HfMnIrGe (space group F-43m, #216); PBEsol; Poisson's ratio (Voigt–Reuss–Hill average) 0.344; speed of sound (longitudinal, polycrystalline) 4.784 km/s; polycrystalline shear wave velocity 2.330 km/s; Debye temperature derived from elastic moduli 320.4 K
La5Bi3 (space group P63/mcm, #193); r2SCAN+rVV10; elastic stiffness C11 101 GPa; elastic stiffness C12 46.4 GPa; elastic stiffness C13 27.2 GPa; elastic stiffness C33 90.3 GPa; elastic stiffness C44 26.2 GPa
Ca5Sn2P6 (space group Pbam, #55), absolute temperature 300 K; r²SCAN; median speed of heat-carrying phonons along the lowest-κ direction 2.2 km/s; median lifetime of phonons carrying heat along the worst-conducting direction 9.3 ps
Mg3SnSe4 (space group P4/mmm, #123), in the Mg3SnS4 lattice; r²SCAN; min. optical phonon freq. at Γ (imag. as negative) 50.85 1/cm
glassy AsSbSe (atomic ratio As:Sb:Se = 26:40:34); r2SCAN+rVV10 (remark: a learned potential made the glass; this method failed its lab check; its conductivities tend to be low); κ_AF at 300 K 0.180 W/(m·K); coefficient of thermal diffusivity at 300 K 0.130 mm²/s
ZnTiMoO6 (space group R3, #146); HSE06; theoretical lowest direct bandgap 4.58 eV; theoretical band gap in the presence of spin-orbit coupling 4.51 eV; ρ_calc 4.77 g/cm^3; energy relative to competing phases 101 meV per atom
anatase TiO2, missing oxygen atom next to a missing titanium atom; HSE06 (remark: the host may rearrange around v_O–v_Ti(+2); a lower state of v_O–v_Ti(+2) may be missing; the host may rearrange around v_O–v_Ti(+1)); (+2/+1) defect level above the top of the valence band 1.09 eV; (+2/+1) defect level below the bottom of the conduction band 2.56 eV
YNbO4 (space group P2/c, #13); HSE06+BSE; exciton binding energy (lowest direct state) 1.084 eV; n_BSE(589 nm) 2.242
Mn(OH)Cl (space group Pnma, #62); r2SCAN+U+rVV10; principal component of the electric field gradient at the chlorine site 1.21 ×10²¹ V/m²; η_Q(Cl) 0.67; magnitude of the Cl quadrupole coupling constant 2.39 MHz; max. NQR freq. (Cl) 1.28 MHz
Rb2Sn4TeI8 (space group I4/m, #87); HSEsol (remark: without LO-TO splitting); maximum zone-center phonon frequency (no LO-TO splitting) 137 1/cm
C7H7Cl2CuN7 (space group P-1, #2); r2SCAN+rVV10; hole effective mass at 11 degrees from the direction perpendicular to the ab plane 4.2 m0; m_h* (6° from b) 17 m0; effective mass of holes at 4° to the bc-plane normal 46 m0
KRh2P2(100) slab (space group I4/mmm, #139), 3.9 Å thick film; PBEsol; WF 4.39 eV
Pd2RhTe2 (space group Ibam); r²SCAN; elastic stiffness C44 47.9 GPa; elastic stiffness C55 0.3 GPa; elastic stiffness C66 54.4 GPa
Y3FeAlS7 (space group P63); r²SCAN; B/G 1.93; speed of sound (longitudinal) 5.37 km/s; v_t 2.97 km/s; mean sound velocity v_m 3.31 km/s; Debye temp. 360 K; glass limit of κ_lat 0.84 W/(m·K)
Sr2PdZn3Ga4 (space group C222, #21), aluminum on the gallium site (site 2 of 3), 1-in-12 replacement; HSE06; D(E) averaged from about 0.4 eV below to about 0.4 eV above E_F 0.347 states/eV per atom
Co3Zn2 (space group R-3m, #166); r²SCAN; bulk modulus B_0 162 GPa